First-principles data

| Crystal | Symmetry | Case | Functional | Remark | Magnetic moment per atom [Bohr magnetons per atom] |
|---|---|---|---|---|---|
| HfTiFe₄ | P3̄m1 | - | r²SCAN | - | 1.2 |
| Ir₂FeAl | P4/mmm | - | r²SCAN | - | 0.0 |
| Ba4PdO6 | R-3c | - | r²SCAN | - | 0.0 |
| CsMn₂PdBr₈ | P1̄ | - | r2SCAN+U+rVV10 | - | 0.0 |
| FeRh₂Al | P4/mmm | - | r2SCAN+rVV10 | - | 1.1 |
| Ba₄CuO₄ | Cmcm | - | r²SCAN | - | 0.0 |
| Co(CO₃)F | C2/c | - | r2SCAN+U+rVV10 | - | 0.0 |
| Fe₂CoPtNi₂ | P4mm | -1.6% biaxial strain in the (110) plane | GGA-PBEsol | - | 1.4 |
| Pd₅CdSe | P4/mmm | - | r²SCAN | - | 0.0 |
| Li3AsSe4 | I-42m | - | r2SCAN+rVV10 | - | 0.0 |
| Sr₂ZnRhO₆ | I4/m | - | r²SCAN | - | 0.0 |
| Mn₂Ti₇N₉ | Fm3̄m | - | r²SCAN | the magnetic order is undecided | 0.0 |
| Dy₂BC | Cmcm | - | r²SCAN | 4f moments left out | 0.0 |
| W10O29 | P2/m | - | r2SCAN+U | - | 0.0 |
| CaY₅Al₃ | P6₃/mcm | - | r²SCAN | - | 0.0 |
| Y₂Ni₄IrGa₃ | P4̄m2 | - | r²SCAN | - | 0.0 |